{"formula": "B-phase vanadium dioxide", "xc": "r2SCAN+U", "real dielectric function ε_1(633 nm)": 4.9, "imaginary part of the dielectric constant at a wavelength of 633 nm": 3.2}
{"formula": "Pt3PdFe12", "sg": "Im-3m, No. 229", "xc": "MACE-MPA-0 (machine-learned potential)", "formation energy [eV per atom]": -0.04}
{"formula": "C16H13BrN2O5Pd", "sg": "P-1", "xc": "r2SCAN+rVV10", "2p-projected electron count per N site in the occupied bands": 3.5, "normalized first moment of the occupied N 2p projected density of states about the VBM [eV]": -5.51, "1s-projected electron count per H site in the occupied bands": 0.7, "normalized first moment of the occupied H 1s projected density of states about the VBM [eV]": -5.99, "4d-projected electron count per Pd site in the occupied bands": 8.8, "normalized first moment of the occupied Pd 4d projected density of states about the VBM [eV]": -1.90}
{"formula": "BiY3S6", "sg": "R-3, No. 148", "xc": "r2SCAN shifted to the HSE06 gap+SOC", "RI (long-wavelength limit)": 2.60, "ε_inf": 6.74, "real refractive index (589 nm)": 2.89, "long-wavelength birefringence": 0.045, "birefringence at a wavelength of 589 nm": 0.080, "lowest photon energy with direct absorption coefficient α_dir ≥ 1 μm⁻¹ [eV]": 2.45}